Sr3W2N6 (space group I4/mmm) by r²SCAN → density 7.27 g/cm³
Nb2Cr4C3 (space group P4/mmm), spin polarization neglected by r²SCAN → density 7.25 g/cm³, cohesive energy 5.55 eV/atom, states at Fermi level 0.709 per eV per atom
glassy In2O3–SiO2–MgO (40.8 mol% In2O3, 35.2 mol% SiO2, 23.9 mol% MgO) by r2SCAN+rVV10 (remark: a learned potential made the glass) → density 5.314 g/cm³, Young's modulus 109.828 GPa, mean coordination of the cations 5.142, mean bond length 2.041 Å, formation energy -2.295 eV/atom
RbCr3O8 (space group C2/m) by r2SCAN+U → density 3.28 g/cm³, energy above competing phases -28 meV/atom